First-principles data

Formula; Symmetry; Functional; Remark; E_mix (ref. In₂SbBi and Ga₂SbBi, both I-42d) [meV per atom]
Bi₂GaIn₃Sb₂; C2, no. 5; LDA; doubtful: it includes the strain energy of another functional's geometry; 3.982